DFT-PBEsol run on AgCNTe [Cm, No. 8] (remark: doubtful: it relaxed to a cell whose proportions differ from the given one's by over 8%) finished: conventional cell volume (8 atoms) = 225.6 Å³, volume per atom = 28.20 Å³
EAM (force field) run on W3Ta5 [P2/m, No. 10] finished: conventional cell volume = 136.9 Å³, number of atoms in the cell = 8
DFT (r2SCAN) run on KAcPtO3 [C2/m] finished: conventional cell volume (Z = 4) = 409.0 Å³
SevenNet-0 (machine-learned potential) run on BaSrGe4Sb4 [P2/m, No. 10] finished: conventional cell volume = 306.2 Å³, number of formula units Z = 1
DFT-PBEsol run on Ca2Cr3O8 [C2/m, No. 12] finished: conventional cell volume = 298.2 Å³, number of atoms in the cell = 26
MACE-MPA-0 (machine-learned potential) run on Ti2MnFeCu2Al2 [P-4m2, No. 115] finished: conventional cell volume (Z = 1) = 105.6 Å³
PET-OMat-S (machine-learned potential) run on antiperovskite YPd3B finished: conventional cell volume (5 atoms) = 80.49 Å³
DFT (LDA) run on GaAl3As2P2 [P3m1] finished: conventional cell volume (8 atoms) = 169.5 Å³
PBEsol+SOC run on MgScTi [P3m1, No. 156] finished: conventional cell volume = 61.58 Å³, number of formula units Z = 1
DFT-PBEsol run on HfInSn [Cmcm, No. 63] finished: conventional cell volume (12 atoms) = 260.8 Å³, volume per atom = 21.73 Å³
DFT-PBEsol run on Pb2ZrTiO6 [P4mm, No. 99] finished: conventional cell volume = 134.2 Å³, number of atoms in the cell = 10
r²SCAN+rVV10 run on AlC [P-3, No. 147] finished: conventional cell volume (76 atoms) = 952.3 Å³
DFT (r2SCAN) run on NbZn3 [I4/mmm] finished: conventional cell volume (Z = 2) = 121.4 Å³
MACE-MPA-0 (machine-learned potential) run on In3Ti2SnO6 [C2/m, No. 12] finished: conventional cell volume = 374.8 Å³, number of atoms in the cell = 24
DFT (r2SCAN) run on MgPt6Bi [P4/mmm, No. 123] finished: conventional cell volume = 130.6 Å³, number of atoms in the cell = 8
DFT-PBEsol run on rutile NbO2 finished: conventional cell volume (6 atoms) = 69.83 Å³